Simulation summary

* Mn₂LaGeC in #63: r²SCAN net magnetic moment 0.00 μB/atom
* Ga₄CuRh₃ in #139: r²SCAN unscreened plasma energy of free electrons 4.06 eV, least unscreened plasma energy over polarisations 3.45 eV, lowest plasmon 18.23 eV, plasmonic quality −ε1/ε2 at 633 nm 0.27, sunlight absorbed by an opaque piece 42 %, daylight through a 10 nm film 31 %
* NiZrSi in #11: r²SCAN interband ε2 (3 eV) 16, interband ε2 (5 eV) 9.9
* BP(110) deposited on CdP₂(100): r2SCAN+rVV10 with HSE06 band edges valence offset (film less substrate) 0.43 eV, conduction offset (film less substrate) 0.26 eV
* Ga₃CuSr₂ in #69: r²SCAN volume 24.7 Å³/atom
* Ga₂Co₄Fe₃ in #164: DFT-LDA density of states within about 0.2 eV of the Fermi level 0.612 states/eV per atom, spin polarisation near the Fermi level -32.91 %, largest spin moment on one atom 2.631 μB
* AuAg₄Sb in #6: r²SCAN volume 19.0 Å³/atom
* NbCs₂O₃F in #107: DFT-LDA formation energy -2.99 eV/atom
* Bi₃Mg₃La in #176: r2SCAN+rVV10 mean Bader charge (La) 1.55 e, mean Bader charge (Mg) 1.52 e, mean Bader charge (Bi) -2.04 e
* Li3Sc2VO6 in P-1: r2SCAN+U hole mass (at 3° from a) 2.5 m_e, hole mass (at 6° from b) 30 m_e, hole mass (at 5° from the normal to the ab plane) 43 m_e
* YGa4 in Imma: r²SCAN elastic constant (C11) 104 GPa, elastic constant (C12) 50.5 GPa, elastic constant (C13) 68.8 GPa, elastic constant (C22) 128 GPa, elastic constant (C23) 37.4 GPa, elastic constant (C33) 134 GPa
* CdPb₂S₃ in #71, +4.5% (001) biaxial strain: SG4 lowest optical phonon at the zone centre (negative if imaginary) -84.93 cm⁻¹